First-principles data

Mg2Zn3S4Te [R3m], -1.5% biaxial strain in the (0001) plane
functional: hybrid DFT (HSE06)
lowest Γ-point phonon frequency excluding acoustic modes (imaginary reported as negative): 28.83 cm⁻¹

wurtzite GaN, carbon dopant on a nitrogen site complexed with a gallium self-interstitial
functional: hybrid DFT (HSE06)
net magnetic moment of the defect with charge +2: 0 Bohr magnetons
net magnetic moment of the defect with charge 0: 0 Bohr magnetons

Zr2TiGa2(100) [P4/mbm, #127], 10.5 Å film
functional: r²SCAN+D3(BJ)-ATM
net magnetic moment μ: 0.48 μ_B/atom

PdNi3 [I4/mmm, #139]
functional: PET-OMat-S (machine-learned potential)
ΔEf: 0.03 eV per atom

Na2CdSnBr6 [R3, #146]
functional: r²SCAN+rVV10
hole effective mass in the ab plane: 2.2 m_e
mh* (∥ c): 1.4 m_e

orthorhombic Li2NiO2
functional: hybrid DFT (HSE06)
theoretical Eg^dir: 4.147 eV

Na4PuO4(OH)3·2H2O [P-1, #2]
functional: r²SCAN+U
ΔEf: -1.65 eV per atom

KMo3Se3 [P6_3/m, #176]
functional: HSE06 + spin-orbit coupling
intrinsic a-axis conductivity normalised by the relaxation time τ at room temperature: 0.054 ×10¹⁸ per Ω m s
intrinsic a-axis conductivity normalised by the relaxation time τ at 600 K: 0.050 ×10¹⁸ per Ω m s
intrinsic a-axis conductivity normalised by the relaxation time τ at 900 K: 0.057 ×10¹⁸ per Ω m s
c-axis electrical conductivity per relaxation time σ/τ of the undoped material at room temperature: 190 ×10¹⁸ per Ω m s
c-axis electrical conductivity per relaxation time σ/τ of the undoped material at 600 K: 230 ×10¹⁸ per Ω m s
c-axis electrical conductivity per relaxation time σ/τ of the undoped material at 900 K: 230 ×10¹⁸ per Ω m s

LiSrP [P6_3/mmc, #194]
functional: HSE06+BSE
median optical excitation energy: 3.742 eV

BaAu5 [R32, #155]
functional: DFT (r2SCAN)
theoretical energy gap: 0.00 eV
observed: BaAu5 (P6/mmm): band gap 0 eV (a metal, no gap)

NiPd2Cu [P4/mmm]
functional: DFT (r2SCAN)
optical dielectric constant (real part, 633 nm): -12
Im(ε) at 633 nm: 18

Tl2Te3 [C2/c, #15]
functional: r²SCAN+rVV10
hydrostatic pressure coefficient of the energy gap: -145 meV/GPa
theoretical bandgap volume deformation potential αV: 3.71 eV
theoretical volume deformation potential of the minimum direct band gap: 1.54 eV
bulk modulus (K): 25.6 GPa

ZrAuAl [P6_3mc, #186]
functional: DFT (r2SCAN)
L*: 78
a*: 0.00
CIELAB yellow-blue coordinate b*: -1
chroma (C*ab): 1

CaNiBN [P4/nmm, #129]
functional: DFT (r2SCAN)
phonon-limited resistivity at room temperature along the most conductive direction (r2SCAN, with any spin-orbit correction): 32.76 μΩ-cm

Ti6BBi2 [P-62m]
functional: DFT (r2SCAN)
elastic stiffness C11: 207 GPa
elastic stiffness C12: 78.3 GPa
elastic stiffness C13: 76.0 GPa
elastic stiffness C33: 180 GPa
elastic stiffness C44: 78.9 GPa

VNi15Sb4 [P4/mmm, #123]
functional: DFT (r2SCAN)
occupation n_5p per Sb atom: 3.6
barycentre of the filled part of the Sb 5p band referenced to the Fermi energy: -5.47 eV

orthorhombic Ta2NiSe5, holes
functional: r²SCAN + spin-orbit coupling
remark: The undoped crystal's own electrons and holes change the coefficient by 10 μV/K or more up to 10²⁰ per cm³ at 300 K, up to 10²¹ at 600 K and up to 10²¹ at 900 K, and the second set's often at heavier doping and lower temperature too. Those values, of which some even have their sign reversed, hang on the overlap, and on giving electrons and holes the same relaxation time. r2SCAN can close a real gap
S (300 K, doping 1e+20 cm⁻³): 14 uV/K
S (300 K, doping 1e+21 cm⁻³): 27 uV/K

RuZn2 [P4/mmm, #123]
functional: MACE-MPA-0 (machine-learned potential)
shear modulus (VRH average): 37.88 GPa
E_VRH: 101.9 GPa
stiffness matrix element C11: 185.1 GPa
stiffness matrix element C12: 17.48 GPa
stiffness matrix element C13: 118.1 GPa
stiffness matrix element C33: 215.7 GPa

inverse spinel NiAl2O4(001) [P4_122, #91], top layer a half layer of Al, then NiAlO4
functional: r²SCAN+U
surface energy: 1.92 J/m^2

KIn2PaCl8 [P2/m]
functional: r²SCAN+rVV10
In NQCC (absolute value): 214 MHz
max. NQR freq. (In): 34.1 MHz
Vzz(Pa): 24.7 ×10²¹ V/m²
(Vxx − Vyy)/Vzz at the Pa site: 0.76

Ca2PtSn3 [Cm]
functional: DFT (r2SCAN)
wavelength of the dip in reflectivity: 740 nm
R at the reflectance dip: 52 %

Mn3Pt4Au [Pmmm, #47]
functional: DFT (r2SCAN)
resistivity–mean free path product along the worst axis: 22.2 ×10⁻¹⁶ Ω m²
current spin polarisation P: 43 %

LaEuAl3O7 [P2_1, #4]
functional: DFT (r2SCAN)
theoretical energy gap: 0.26 eV

SrY2S4 [Cmcm, #63], nitrogen dopant on a sulfur site, site 8f at 0 0.27 0.61
functional: r²SCAN+rVV10 with HSE06 band edges
remark: further charges may be stable
(0/3+) defect level above the top of the valence band: 0.32 eV
(0/3+) defect level below the bottom of the conduction band: 1.92 eV
(-/0) defect level above the top of the valence band: 0.59 eV
(-/0) defect level below the bottom of the conduction band: 1.65 eV